DFT results

We ran DFT-r2SCAN on AlCuNiHf (P-3m1) and found that its real part of the dielectric constant at a wavelength of 633 nm is 7.9 and its imaginary permittivity ε″ at 633 nm is 16. We ran r2SCAN+rVV10 on amorphous Hf57Si24Mg19 oxide (remark: a learned potential made the glass) and found that its mass density ρ_m is 6.85 g/cc. We ran DFT-r2SCAN on AlFe14Si (P4/mmm) and found that its density of states at the Fermi level is 0.53 per eV per atom. We ran r2SCAN with HSE06 band edges on the ZrGe2/AlP (001) interface (remark: this method failed a lab check: a barrier's change between two contacts on one III–V crystal; this method failed a lab check: a barrier's change between two nitrides or other such compounds on Si or Ge) and found that its electron Schottky barrier is 0.726 eV and its hole Schottky barrier is 1.53 eV. We ran DFT-r2SCAN on HfVSn4 (I4/mcm) and found that its density of states at the Fermi level is 0.42 per eV per atom. When MoZrSb4 (Cm) is calculated with DFT-r2SCAN, the nearest-neighbour Mo–Sb distance is 2.80 Å, the Sb–Sb nearest-neighbor distance is 2.83 Å and the nearest-neighbour Zr–Sb distance is 2.97 Å. We ran DFT-r2SCAN on PtHf2 (I4/mmm) (remark: metallic, and in good metals electrons carry most of the heat) and found that its ratio of bulk to shear moduli (K/G) is 2.43, its compressional wave velocity is 3.96 km/s, its v_t is 2.04 km/s, its mean sound speed is 2.28 km/s, its θ_D is 254 K and its theoretical minimum κ_L is 0.62 W/m-K. We ran DFT-r2SCAN on Ta2Se3 (P2_1/m) and found that its density of states at the Fermi level is 0.38 per eV per atom. We ran DFT-HSE06 on tetragonal diplatinum silicide (uniaxial ε_[110] = +2%, ε_⊥ = 0) and found that its calculated electronic band gap is 0.00 eV. When the PdTe2/α-Ga2O3 (0001) interface is calculated with r2SCAN with HSE06 band edges (remark: this method failed its lab check), the electron Schottky barrier is 2.66 eV and the hole Schottky barrier is 1.97 eV. When Ga3InZr6 (Cmcm) is calculated with DFT-r2SCAN, the calculated electronic band gap is 0.00 eV. When Ba3GeS4 (P4/mmm) is calculated with TASK, the energy at which optical absorption first reaches 10 per micrometre is 2.105 eV, the optical reflectivity at a wavelength of 589 nm is 26.84 %, the optical constant n at 589 nm is 3.070, the Im(ñ) at 589 nm is 0.469, the optical constant n at 193 nm is 1.869 and the Im(ñ) at 193 nm is 0.516.